| Compound | Symmetry | Case | Method | Result |
|---|---|---|---|---|
| Ca3Mg8RuRh3(110) surface | I4/mmm | - | r²SCAN | surface energy 0.98 J/m2 |
| CsGdZnTe2Se | Cmcm | - | r²SCAN+rVV10 shifted to the HSE06 gap | calculated onset above band gap 0.16 eV; onset of direct absorption at 10 per μm 2.64 eV; direct absorption at 589 nm 0.034 per μm; efficiency of an ideal solar cell 0.5 μm thick by direct absorption 16.6 % |
| Cu3InO6 | Cmmm | - | r²SCAN | rms displacement along one axis at 298 K (Cu) 0.061 Å; rms displacement along one axis at 298 K (In) 0.078 Å; rms displacement along one axis at 298 K (O) 0.073 Å |
| ReO3-type WO3 | - | - | r²SCAN | mean Bader basin volume (W) 8.6 Å³; mean Bader basin volume (O) 14.7 Å³ |
| TaIr | Pmma | In substituting for Ta (site 1 of 2), 1 in 12 | HSE06 | density of states within about 0.4 eV of the Fermi level 0.570 states/eV per atom |
| SmCoAsO | P4/nmm | - | r²SCAN | elastic constant (C11) 220 GPa; elastic constant (C12) 64.1 GPa; elastic constant (C13) 74.6 GPa; elastic constant (C33) 128 GPa; elastic constant (C44) 49.7 GPa; elastic constant (C66) 71.9 GPa |
| La3Au4Zn2 | Amm2 | - | r²SCAN | states at Fermi level with spin-orbit coupling 0.63 per eV per atom |
| MnCo2Sn3 | Cmmm | - | GGA-PBEsol | current weighted mean free path at 300 K 5.5 nm; size of the currents spin polarisation 0.0 % |